r2SCAN+U predicts that Zn$_{2}$Mo$_{3}$O$_{8}$ (space group P6$_{3}$mc) has a percentage change in lattice constant a for a volume change of 1% of 0.25 and a relative change in cell parameter c (%) for a relative volume change of 1% of 0.50.
PBEsol+DMFT gives rhenium substituting for gallium in Heusler Co$_{2}$MnGa (doped with 12.5% rhenium) a maximum long-time d-shell magnetic moment in the paramagnetic phase of 3.423 Bohr magnetons and a largest instantaneous d-shell magnetic moment of 3.602 Bohr magnetons.
r2SCAN+rVV10 predicts that the (100) surface of Pt7Te (space group Fm-3m) has a γ$_{surf}$ of 1.00 J/m².
HSE06 + SOC gives ordered CdTe$_{0.25}$Se$_{0.75}$ (space group Pmm2) an intrinsic S at T = 600 K (DOS scattering model) of -970 uV/K and an intrinsic S at T = 900 K (DOS scattering model) of -648 uV/K.
r2SCAN+rVV10 predicts that amorphous Si81Al12Y7 oxynitride with 66% N (remark: a learned potential made the glass) has an ion-clamped dielectric constant of 3.63 and a relative permittivity ε$_{r}$ (static) of 8.26.
HSE06 hybrid DFT predicts that fluorine substituting for oxygen in Li$_{2}$HPO$_{3}$·H$_{2}$O (space group P2$_{1}$/c) (Wyckoff 4e, x = 0.26, y = 0.14, z = 0.25) has a trap level E$_{t}$ − E$_{v}$ (+1/-1) of 4.05 eV and a trap depth E$_{c}$ − E$_{t}$ (+1/-1) of 3.87 eV.
r2SCAN meta-GGA gives stannite copper cobalt germanium sulfide a bulk modulus K of 84 GPa.
r2SCAN meta-GGA predicts that Y2GaSi2 (space group P4/mbm) has a Fermi-level DOS projected onto Y 4d orbitals (per eV per Y atom) of 0.39, a Fermi-level DOS projected onto Ga 4s orbitals (per eV per Ga atom) of 0.21, a Fermi-level DOS projected onto Ga 4p orbitals (per eV per Ga atom) of 0.15 and a Fermi-level DOS projected onto Si 3p orbitals (per eV per Si atom) of 0.18.
r2SCAN meta-GGA predicts that LaMn2Si2B (space group P4/mmm) has a B quadrupolar coupling constant C$_{Q}$ (absolute value) of 1.36 MHz and a highest B NQR frequency of 0.680 MHz.
SevenNet-l3i5 (machine-learned potential) predicts that ordered BaY$_{2}$Se$_{2.5}$S$_{0.5}$ (space group C2/m) has a S-wave velocity of the polycrystalline material of 2.339 km/s and a Debye temperature from elastic wave velocities of 258.6 K.
r2SCAN+rVV10 predicts that arsenic(V) sulfide (As$_{2}$S$_{5}$) (space group Fdd2) has a calculated minimum direct band gap of 2.40 eV.
r2SCAN+U predicts that Sr$_{2}$FeHfO$_{6}$ (space group P4/mmm) has a magnetic moment per atom of 0.40 μ_B/atom.
r2SCAN+rVV10 predicts that MgZn2-type YRu$_{2}$ has a calculated density of 9.23 g/cm^3, a decomposition energy (negative if stable) of -116 meV per atom, an energy of cohesion of 6.21 eV atom⁻¹ and a DOS at E$_{F}$ of 1.00 per eV per atom.
r2SCAN+rVV10 predicts that indium bismuthide (InBi) (space group P6$_{3}$mc) has a ΔE$_{f}$ of -0.03 eV atom⁻¹.
r2SCAN+rVV10 predicts that the (131) surface of Sr5CaTe6 (space group C2/m) (ending in Sr5CaTe6 over Sr5CaTe6, from the bulk band edges) has a surface EA of 2.63 eV.
GGA-PBEsol predicts that SrAg5 (space group F-43m) (on the lattice of CaAg5) has a lowest ω$_{opt}$(Γ) (< 0 if imaginary) of 59.60 cm⁻¹.
r2SCAN shifted to the HSE06 gap gives LuBiCd2O6 (space group R-3) a n(0) of 2.15, a high-frequency dielectric constant ε$_{∞}$ of 4.62, a refractive index at 589 nm of 2.26, a Δn (long-wavelength limit) of 0.022, a birefringence value (Δn) at λ = 589 nm of 0.017 and a direct optical absorption onset E$_{onset}$ at 1 μm⁻¹ of 2.75 eV.
r2SCAN meta-GGA gives La$_{2}$Ga$_{6}$Sn (space group P-3m1) an elastic tensor component C$_{11}$ of 110 GPa, an elastic tensor component C$_{12}$ of 48.4 GPa, an elastic tensor component C$_{13}$ of 40.8 GPa, an elastic tensor component C$_{33}$ of 136 GPa, an elastic tensor component C$_{44}$ of 42.1 GPa and an elastic tensor component C$_{14}$ of -9.2 GPa.
r2SCAN meta-GGA predicts that Cu$_{5}$Zn$_{4}$Ga (space group P4/mmm) has a (ρλ)_max (worst transport axis) of 10.1 ×10⁻¹⁶ Ω m².
r2SCAN meta-GGA predicts that La$_{2}$IrPtZn$_{4}$ (space group Amm2) has an average QTAIM atomic volume of La of 21.9 Å³, an average QTAIM atomic volume of Ir of 24.1 Å³, an average QTAIM atomic volume of Pt of 24.1 Å³ and an average QTAIM atomic volume of Zn of 17.0 Å³.
r2SCAN meta-GGA gives As_Si at the C54-TiSi$_{2}$(010)/Si(001) interface (1.35 x 10^14 cm^-2) (remark: an idealized interface; this method failed its lab check) an electron barrier change due to interface doping, Φ$_{Bn}$(doped) − Φ$_{Bn}$(clean) of 0.00 eV.
MACE-MPA-0 (machine-learned potential) predicts that Heusler FeCo2Ge (space group Fm-3m) (+0.8% uniaxial strain along [111]) has a lowest ω$_{opt}$(Γ) (< 0 if imaginary) of 183.9 cm⁻¹.
r2SCAN meta-GGA predicts that Zr5Sb3Se (space group P63/mcm) (remark: metallic, and in good metals electrons carry most of the heat) has a bulk/shear modulus ratio of 2.33, a compressional wave velocity of 4.91 km/s, a transverse wave speed c$_{T}$ of 2.56 km/s, a v$_{m}$ of 2.87 km/s, a Θ$_{D}$ of 307 K and a κ$_{min}$ of 0.72 W/m·K.
r2SCAN+rVV10 predicts that Sn$_{6}$TeSe$_{5}$ (space group C2/m) has a lightness in the CIE L*a*b* color space of 85, an a* value of -4, a color parameter b* of 0.00 and a C*$_{ab}$ of 4.